[DFT (r2SCAN)] TaCo3In2 (P4/mmm): energy above the convex hull = 89 meV per atom, atomization energy per atom = 4.50 eV per atom, DOS at EF = 0.33 per eV per atom, band-structure Sommerfeld coefficient γ_band = 4.68 mJ/(mol K²), crystallographic density Dx = 10.92 g/cm³, formation energy E_f calculated with spin–orbit coupling (SOC) = -0.013 eV per atom
[DFT (r2SCAN)] MgTi3Co4 (R-3m): energy above the convex hull = 9 meV per atom, atomization energy per atom = 4.63 eV per atom, DOS at EF = 0.33 per eV per atom, band-structure Sommerfeld coefficient γ_band = 6.24 mJ/(mol K²), crystallographic density Dx = 6.34 g/cm³
[DFT (r2SCAN)] LaNi3P2 (C2/m): energy above the convex hull = 67 meV per atom, atomization energy per atom = 5.01 eV per atom, DOS at EF = 0.75 per eV per atom, band-structure Sommerfeld coefficient γ_band = 10.56 mJ/(mol K²), crystallographic density Dx = 7.04 g/cm³
[DFT (r2SCAN)] Sc6SbAs2S3 (C2/m): energy above the convex hull = 44 meV per atom, atomization energy per atom = 5.19 eV per atom, DOS at EF = 0.38 per eV per atom, band-structure Sommerfeld coefficient γ_band = 10.8 mJ/(mol K²), crystallographic density Dx = 4.43 g/cm³, formation energy E_f calculated with spin–orbit coupling (SOC) = -1.752 eV per atom